Computed values

K2TlNpCl6 (potassium thallium neptunium chloride) in P21/c, No. 14 was studied in r²SCAN+rVV10, where its unit cell volume equals 627.2 Å³ and its number of formula units Z equals 2. SiSeS in I212121, No. 24 was studied in PBEsol, where its volume of the conventional unit cell (Z = 4) equals 282.8 Å³. BeBaPH in P3m1, No. 156 was studied in SCAN+rVV10, where its cell volume V equals 68.77 Å³ and its number of atoms in the cell equals 4. NiNbSe2 (nickel niobium selenide) in P63/mmc, No. 194 was studied in PBE, where its cell volume equals 136.3 Å³ and its number of atoms in the cell equals 8. CsLiCdSe2 (cesium lithium cadmium selenide) in I-4m2, No. 119 was studied in r2SCAN, where its volume of the unit cell equals 288.0 Å³ and its number of atoms in the cell equals 10. SrAg2Au2 intermetallic in I4/mmm, No. 139 was studied in PET-MAD-S 1.6 (machine-learned potential), where its unit cell volume equals 226.1 Å³ and its number of formula units Z equals 2. Bi2O2Te in I4/mmm was studied in HSE06, where its unit cell volume (Z = 2) equals 200.7 Å³ and its volume per atom equals 20.07 Å³. Na2LiRh3O6 (sodium lithium rhodium oxide) in C2/m, No. 12 was studied in SevenNet-l3i5 (machine-learned potential), where its unit-cell volume (24 atoms) equals 260.7 Å³. NiAg5In4 in C2/m was studied in PET-OMat-S (machine-learned potential), where its volume of the conventional unit cell (20 atoms) equals 426.3 Å³ and its volume per atom equals 21.31 Å³. Within PET-OMAD-S (machine-learned potential), LaAuSbBi in Pmm2, No. 25 is found to have a volume of the conventional unit cell of 208.9 Å³ and a number of formula units Z of 2. Within r2SCAN, potassium iodide in P63/mmc, No. 194 is found to have a cell volume V of 222.6 Å³ and a number of formula units Z of 2. SrO3 (strontium oxide) in Aea2, No. 41 was studied in r2SCAN, where its volume of the unit cell equals 229.0 Å³, its number of atoms in the cell equals 16 and its volume per atom equals 14.31 Å³. Within PBE, Al3InGa4As8 in P3m1 is found to have a unit cell volume of 388.7 Å³, a number of formula units Z of 1 and a volume per atom of 24.29 Å³. Within PBEsol, Th4Si3GeSe4 in C2/m, No. 12 is found to have a unit cell volume of 549.9 Å³, a number of formula units Z of 2 and a volume per atom of 22.91 Å³. Ba4Ag3F11 (barium silver fluoride) in R3m, No. 160 was studied in r²SCAN+rVV10, where its unit cell volume (hexagonal axes, 54 atoms) equals 1017 Å³ and its volume per atom equals 18.84 Å³. Mn2Cd5Ga in Pbam was studied in PET-OMat-S (machine-learned potential), where its cell volume V equals 306.2 Å³, its number of formula units Z equals 2 and its volume per atom equals 19.14 Å³. SnSiO4 in R-3m, No. 166 was studied in rigid-ion Morse (force field), where its cell volume (hexagonal axes) equals 802.1 Å³ and its number of formula units Z equals 6. AuCu5I6 (gold copper iodide) in P3m1, No. 156 was studied in GFN1-xTB (tight binding), where its unit cell volume equals 367.5 Å³ and its number of formula units Z equals 1. Nb4Ni6Sn5 intermetallic in I-4, No. 82 was studied in PBE, where its volume of the unit cell (30 atoms) equals 532.5 Å³. TlBiO4 (thallium bismuth oxide) in P21/c, No. 14 was studied in r2SCAN, where its volume of the unit cell (Z = 4) equals 331.2 Å³. Within r²SCAN+rVV10, K2NaIrF6 (potassium sodium iridium fluoride) in Fm-3m, No. 225 is found to have a cell volume of 576.4 Å³ and a number of formula units Z of 4. Within HSE06, VZn3Pt5 intermetallic in Imm2, No. 44 (remark: doubtful: the cells may be in different spin or electronic states, so their differences needn't come from the stated change) is found to have a unit cell volume (Z = 2) of 262.4 Å³ and a volume per atom of 14.58 Å³. Within r2SCAN, pyrite-type rhodium dioxide is found to have a unit-cell volume (Z = 4) of 113.5 Å³. TiSn2C3 in P3m1 was studied in MACE-MPA-0 (machine-learned potential), where its unit cell volume equals 87.38 Å³ and its number of atoms in the cell equals 6. barium disilicide in P6/mmm, No. 191 was studied in PW91, where its conventional cell volume equals 76.51 Å³ and its number of formula units Z equals 1. Within PET-OMat-S (machine-learned potential), Te2SeO9 in P-3m1, No. 164 is found to have a volume of the unit cell of 161.7 Å³ and a number of formula units Z of 1. Al3P2As in Pmn21 was studied in PBEsol, where its conventional cell volume (Z = 2) equals 255.0 Å³. Within r2SCAN, CaScBi2 in R-3m is found to have a unit-cell volume (hexagonal axes, 12 atoms) of 366.0 Å³. Ca2FeIr3Ge4 (calcium iron iridium germanide) in P-4m2, No. 115 was studied in r2SCAN, where its cell volume equals 178.5 Å³ and its number of atoms in the cell equals 10. Within r2SCAN, CaMgFeTe3 (calcium magnesium iron telluride) in Cm, No. 8 is found to have a unit-cell volume (Z = 26) of 4833 Å³. SrCaCd2Sn2 intermetallic in P3m1, No. 156 was studied in PBEsol, where its unit cell volume equals 160.6 Å³, its number of formula units Z equals 1 and its volume per atom equals 26.77 Å³. USbS in P4/nmm, No. 129 was studied in r2SCAN, where its cell volume equals 148.3 Å³ and its number of formula units Z equals 2.